Computed values

Within r²SCAN-L, Ru1 Sc1 Ta1 in Pmmm, No. 47 is found to have a cell volume (12 atoms) of 208.4 Å³.
PdAl2 in Fm-3m was studied in EAM (force field), where its cell volume (Z = 4) equals 221.5 Å³.
Se4 Ti1 Zr1 in P2/m, No. 10 was studied in rev-vdW-DF2, where its cell volume equals 140.2 Å³ and its number of formula units Z equals 1.
Ge1 Hf1 Ir1 in Pnma, No. 62 was studied in r2SCAN meta-GGA, where its cell volume equals 197.2 Å³ and its number of atoms in the cell equals 12.
Within r2SCAN meta-GGA, Al1 Au6 Ca1 in P4/mmm, No. 123 is found to have a cell volume (Z = 1) of 161.1 Å³ and a volume per atom of 20.14 Å³.
Within r2SCAN meta-GGA, Pb3 S1 Se2 in C2/m, No. 12 is found to have a cell volume of 342.2 Å³ and a number of formula units Z of 2.
As1 S3 Sn1 in C2/m, No. 12 was studied in vdW-DF-cx, where its cell volume (20 atoms) equals 476.5 Å³.
Within DFT (PBE), O4 Si1 Zr1 in Cmmm, No. 65 is found to have a cell volume (12 atoms) of 126.6 Å³.
Se in C2/m was studied in DFT-LDA, where its cell volume (6 atoms) equals 133.6 Å³.
YHfIr2 in P4/mmm was studied in DFT (PBEsol), where its cell volume (4 atoms) equals 72.81 Å³.
Within DFT-LDA, Cd3 Se2 Sn1 Te2 in Pm, No. 6 (remark: doubtful) is found to have a cell volume of 198.4 Å³, a number of formula units Z of 1 and a volume per atom of 24.80 Å³.
Within r2SCAN meta-GGA, Cd1 Hg1 O3 Zn1 in C2/m, No. 12 is found to have a cell volume of 317.4 Å³ and a number of formula units Z of 4.
Within optB88-vdW, As2 Ca4 Se1 in P-6m2, No. 187 is found to have a cell volume (7 atoms) of 258.6 Å³.
Within r2SCAN meta-GGA, Cs2 F5 K1 Sr1 in I4mm, No. 107 is found to have a cell volume of 493.2 Å³ and a number of formula units Z of 2.
TiPtIn in P63/mmc was studied in DFT (PBEsol), where its cell volume (6 atoms) equals 101.9 Å³.
Within r²SCAN+rVV10, As1 Co2 La1 Sb1 in Fmm2, No. 42 is found to have a cell volume (Z = 4) of 371.3 Å³.